Calculated properties

- AgTiF6 (silver titanium fluoride) [P-1, #2]: DFT (r2SCAN) cell volume (8 atoms) 110.8 Å³, volume per atom 13.85 Å³
- TiV3O8 (titanium vanadium oxide) [Immm, #71]: DFT (PBE) conventional cell volume (24 atoms) 243.2 Å³
- Zn4O3S [I-42m, #121]: DFT (r2SCAN) unit cell volume 215.4 Å³, number of formula units Z 2, volume per atom 13.46 Å³
- CaWO4 (calcium tungsten oxide) [I41/a, #88]: r2SCAN+rVV10 volume of the conventional unit cell 306.5 Å³, number of formula units Z 4
- ZrMnPt2 intermetallic [I-4m2, #119]: DFT (PBEsol) cell volume V (Z = 2) 126.2 Å³
- Ru2Os2Ir3 intermetallic [P-3m1, #164]: DFT (r2SCAN) volume of the unit cell 97.65 Å³, number of formula units Z 1
- Co2Ni4AlGe5 (cobalt nickel aluminum germanide) [I4/mmm, #139]: PET-OMat-S (machine-learned potential) unit cell volume (Z = 2) 302.8 Å³, volume per atom 12.62 Å³
- La2CdCuSi2 (lanthanum cadmium copper silicide) [P-6m2, #187]: hybrid DFT (HSE06) cell volume 139.9 Å³, number of atoms in the cell 6
- Al3B3N4P2 [P3m1, #156]: rev-vdW-DF2 volume of the unit cell 127.5 Å³, number of atoms in the cell 12
- PtSi3P2 [P1, #1]: r2SCAN+rVV10 unit cell volume (12 atoms) 204.5 Å³, volume per atom 17.04 Å³
- GeSi15F64 [P-43m]: rev-vdW-DF2 volume of the conventional unit cell 1289 Å³, number of atoms in the cell 80
- K2Ba(VO)2(P2O7)2 [Cm, #8]: r2SCAN+U conventional cell volume 752.5 Å³, number of formula units Z 2
- Mg3RuC4 (magnesium ruthenium carbide) [Immm, #71]: DFT (r2SCAN) cell volume V (16 atoms) 177.9 Å³
- Cs3CrH6 (cesium chromium hydride) [Fm-3m, #225]: DFT (r2SCAN) conventional cell volume (40 atoms) 788.8 Å³, volume per atom 19.72 Å³
- Ca4Fe2Al2O11 (calcium iron aluminum oxide) [I4/m, #87]: DFT (r2SCAN) unit cell volume (38 atoms) 411.2 Å³
- SrO3 (strontium oxide) [Aea2, #41]: hybrid DFT (HSE06) cell volume (Z = 4) 231.8 Å³
- Pb2SnO4 [Pbam]: r2SCAN+rVV10 volume of the unit cell (28 atoms) 479.6 Å³
- Cd4Zn4Se7Te [Pmm2]: Stillinger-Weber (force field) unit-cell volume 413.5 Å³, number of atoms in the cell 16, volume per atom 25.84 Å³
- SnSc2Te4 (tin scandium telluride) [I-4m2, #119]: DFT (PBEsol) unit-cell volume 419.7 Å³, number of formula units Z 2
- ordered Hf0.5Zr0.25Ti0.25Se2 [C2/m, #12]: r2SCAN+D3(BJ) unit-cell volume 601.6 Å³, number of atoms in the cell 24
- Zn2SeTe [P3m1]: PET-OMAD-S+D3(BJ) (machine-learned potential) unit cell volume 97.18 Å³, number of formula units Z 1, volume per atom 24.30 Å³
- YGaO3 (yttrium gallium oxide) [Pm-3m, #221]: WC unit cell volume 56.12 Å³, number of atoms in the cell 5
- KSb [P212121]: r2SCAN+rVV10 cell volume (Z = 8) 608.8 Å³
- Nb6IrPt [Pm-3]: DFT (r2SCAN) conventional cell volume (Z = 1) 137.4 Å³
- WFe2Pt9 [P4/mmm]: DFT (r2SCAN) cell volume 178.8 Å³, number of atoms in the cell 12
- CaHgP [P-62m]: DFT (PBE) cell volume 208.6 Å³, number of atoms in the cell 9, volume per atom 23.18 Å³
- Sr2Au9 intermetallic [Pmmm, #47]: DFT (PBEsol) unit-cell volume 237.2 Å³, number of atoms in the cell 11
- BaMg3Ga2 intermetallic [C2/m, #12]: DFT (r2SCAN) unit cell volume 613.5 Å³, number of atoms in the cell 24
- ScHf4Ti2N8 [C2/m]: DFT (r2SCAN) unit cell volume 345.6 Å³, number of formula units Z 2
- ordered In0.25Ga0.75P0.5Sb0.5 [Amm2, #38]: hybrid DFT (HSE06) unit-cell volume 413.2 Å³, number of atoms in the cell 16
- Ga2HfO5 [Cmc21]: DFT (r2SCAN) unit-cell volume 382.1 Å³, number of formula units Z 4
- ordered AlP0.6As0.4 [R3m, #160]: DFT (PBEsol) unit cell volume (hexagonal axes, 30 atoms) 642.4 Å³